Simulation summary

InAlO3 (space group P6_3/mmc) / r2SCAN / average vibrational frequency of the indium atoms 181 cm^-1 / average vibrational frequency of the aluminum atoms 420 cm^-1 / average vibrational frequency of the oxygen atoms 478 cm^-1
Ag2Nb4O11 (space group Cc) / r2SCAN / average vibrational frequency of the silver atoms 64 cm^-1 / average vibrational frequency of the niobium atoms 239 cm^-1 / average vibrational frequency of the oxygen atoms 422 cm^-1